r²SCAN+rVV10 predicts that Y6InAs2Te3 (C2/m) has an Y 4d partial density of states at the Fermi level per eV per Y atom of 0.47, an In 5s partial density of states at the Fermi level per eV per In atom of 0.003, an In 5p partial density of states at the Fermi level per eV per In atom of 0.39, an As 4s partial density of states at the Fermi level per eV per As atom of 0.003, an As 4p partial density of states at the Fermi level per eV per As atom of 0.050 and a Te 5s partial density of states at the Fermi level per eV per Te atom of 0.003.

r²SCAN predicts that FeGa₁₂Tb₄ (#229) has an incompressibility of 84 GPa.

r²SCAN+rVV10 with HSE06 band edges gives tetragonal InGaP₂(001) [zincblende (100)] grown on emplectite BiCuS₂(001) an E_v(film) - E_v(substrate) of 0.929 eV and an E_c(film) - E_c(substrate) of 1.51 eV.

r²SCAN+rVV10 predicts that a film of cubic CoSi₂(111) on palmierite-type Ba₃P₂O₈(0001) has a shortest interatomic distance across the interface of 3.34 Å and a potential step due to the interface dipole of 0.98 eV.